Calculated properties

| Crystal | Symmetry | Method | Result |
|---|---|---|---|
| rutile TiO2 | P42/mnm | GGA-PBEsol | unit cell volume (Z = 2) 61.95 Å³ |
| tetragonal SrLa<sub>2</sub>O<sub>2</sub>F<sub>4</sub> | I4/mmm | r2SCAN+SOC | cell volume 267.4 Å³; number of atoms in the cell 18 |
| tetragonal mercury sulfide | P4<sub>2</sub>/mnm | r²SCAN | cell volume (Z = 4) 218.7 Å³ |
| hexagonal MgGe<sub>2</sub> | P6/mmm | WC | cell volume V (Z = 1) 56.79 Å³ |